Tl7Hg3 [P6_3mc] was studied in DFT-r2SCAN, where its unit cell volume (20 atoms) equals 595.0 Å³ and its volume per atom equals 29.75 Å³.
Within MACE-MPA-0+D3(BJ) (machine-learned potential), Sc2MoN4 [Fddd] is found to have a unit cell volume (Z = 8) of 715.2 Å³.
NbAlO4 [I-4m2] was studied in AM05, where its unit cell volume (12 atoms) equals 138.5 Å³.
Within DFT-PBEsol, CuLiSi4P6 [Cm] is found to have a unit cell volume of 434.9 Å³, a number of formula units Z of 2 and a volume per atom of 18.12 Å³.
Within DFT-r2SCAN, BiCa2NaO [P4/mmm] is found to have a unit cell volume (5 atoms) of 109.2 Å³.
YbSr2AsCl3 [P4/mmm] was studied in r2SCAN+rVV10, where its unit cell volume (7 atoms) equals 208.6 Å³.
Within PET-OMAD-S (machine-learned potential), NbTaC2 [P-6m2] is found to have a unit cell volume of 43.66 Å³ and a number of formula units Z of 1.
Within PET-OMAD-S (machine-learned potential), scheelite-type MoSrO4 is found to have a unit cell volume of 344.6 Å³ and a number of formula units Z of 4.
CuNiSb2 [P-3m1] was studied in DFT-r2SCAN, where its unit cell volume equals 73.04 Å³ and its number of formula units Z equals 1.
Ag2Pd2AuSn [P1] was studied in rev-vdW-DF2, where its unit cell volume equals 102.3 Å³ and its number of formula units Z equals 1.
Within r2SCAN+rVV10, LaSnBi [Cmcm] is found to have a unit cell volume (Z = 4) of 372.8 Å³.
CdMg3O4 [Pmmm] was studied in DFT-r2SCAN, where its unit cell volume equals 83.21 Å³, its number of formula units Z equals 1 and its volume per atom equals 10.40 Å³.